First-principles data

Within PBEsol, Mo₃As₂P (#155) is found to have a cell volume V (hexagonal axes) of 275.0 Å³ and a number of formula units Z of 3. TaW₂B₆ (#166) was studied in PBEsol, where its volume of the unit cell (hexagonal axes) equals 238.1 Å³ and its number of formula units Z equals 3. Ta₃WCo₂ (#42) was studied in OFR2, where its volume of the unit cell equals 354.2 Å³ and its number of formula units Z equals 4. Within r2SCAN+rVV10, LaScC₂ (#12) is found to have a conventional cell volume (16 atoms) of 276.3 Å³. Within PBE, Y₅CoSn₃ (#193) is found to have a unit cell volume (18 atoms) of 471.8 Å³. Within r²SCAN, GaBP₂ (#156) is found to have a volume of the unit cell of 126.2 Å³ and a number of atoms in the cell of 8. CsLuCdBr₆ (#149) was studied in HSE06, where its conventional cell volume equals 369.2 Å³ and its number of formula units Z equals 1. Within PBE, spinel Sn3N4 (Fd-3m) is found to have a unit-cell volume of 764.0 Å³ and a number of atoms in the cell of 56. Zn₃SiS₂F₆ (#164) was studied in HSE06+D3, where its volume of the conventional unit cell (12 atoms) equals 195.0 Å³. Within LDA, RbOH (#63) is found to have a unit cell volume of 175.0 Å³ and a number of atoms in the cell of 12. MgZnGe (#129) was studied in PBEsol, where its volume of the conventional unit cell equals 106.8 Å³, its number of atoms in the cell equals 6 and its volume per atom equals 17.80 Å³. Within PET-OMat-S (machine-learned potential), LaFe₂SbAs (#63) is found to have a cell volume of 378.9 Å³ and a number of formula units Z of 4.